First-principles data

| crystal | space group | system | functional | remark | result |
|---|---|---|---|---|---|
| Sn2Mg6Si | Immm | electrons as charge carriers | HSE06 with spin–orbit coupling | - | Seebeck coefficient at 600 K (doping 1e+18 per cm³) -187 μV/K; Seebeck coefficient at 600 K (doping 1e+19 per cm³) -360 μV/K; Seebeck coefficient at 600 K (doping 1e+20 per cm³) -228 μV/K; Seebeck coefficient at 600 K (doping 1e+21 per cm³) -75 μV/K |
| C4H6AgN3O3S | P-1 | valence-band holes | HSE06 with spin–orbit coupling | The holes are so heavy that they may hop rather than move in bands, which the calculation assumes | highest power factor over relaxation time (300 K) 6.6 ×10¹⁰ W/(m K² s); highest power factor over relaxation time (600 K) 7.3 ×10¹⁰ W/(m K² s); highest power factor over relaxation time (900 K) 6.5 ×10¹⁰ W/(m K² s) |
| GeSi7 | P3m1 | - | GGA-PBEsol | - | lowest optical phonon at the zone centre (negative if imaginary) 70.96 cm⁻¹; mean lattice thermal conductivity at 300 K 56.82 W/(m K); lattice thermal conductivity across the c axis at 300 K 67.74 W/(m K); lattice thermal conductivity along the c axis at 300 K 34.98 W/(m K); mean lattice thermal conductivity at 300 K with a single isotope of each element 62.17 W/(m K) |
| La3CTe | P2_1/m | - | r²SCAN+rVV10 | - | elastic constant (C46) -1.7 GPa |
| RhAgF4 | P2_1/c | - | r²SCAN with spin–orbit coupling | The undoped crystal's own electrons and holes change the coefficient by 10 μV/K or more up to 10¹⁸ per cm³ at 600 K and up to 10¹⁹ at 900 K, and the second set's often at heavier doping and lower temperature too. Those values hang on the gap, and on giving electrons and holes the same relaxation time. r2SCAN usually makes a gap too narrow. HSE06 gives these bands a gap of 2.27 eV | undoped conductivity over relaxation time (best conducting, 600 K) 0.0036 ×10¹⁸ per Ω m s; undoped conductivity over relaxation time (best conducting, 900 K) 0.087 ×10¹⁸ per Ω m s; undoped conductivity over relaxation time (second, 600 K) 0.0027 ×10¹⁸ per Ω m s; undoped conductivity over relaxation time (second, 900 K) 0.070 ×10¹⁸ per Ω m s; undoped conductivity over relaxation time (third, 600 K) 0.0019 ×10¹⁸ per Ω m s; undoped conductivity over relaxation time (third, 900 K) 0.045 ×10¹⁸ per Ω m s |
| Pt6Y2B | R-3m | - | r2SCAN meta-GGA | - | absorption of a small sphere in water (400 to 700 nm) 12 μm²/μm³; absorption of a small sphere in water (700 to 1350 nm) 4.2 μm²/μm³ |
| BiPd5Te | P4/mmm | - | r2SCAN meta-GGA | - | plasma frequency 4.79 eV; rms Fermi velocity 5.01 ×10⁵ m/s; resistivity times mean free path 11.7 ×10⁻¹⁶ Ω m²; lowest plasma frequency 4.22 eV; highest plasma frequency 5.06 eV; resistivity times mean free path along best axis 10.3 ×10⁻¹⁶ Ω m² |
| Zn2ZrSc2 | P4/mbm | - | r2SCAN meta-GGA | - | magnetisation 0.12 T; spin polarisation at Fermi level 39 % |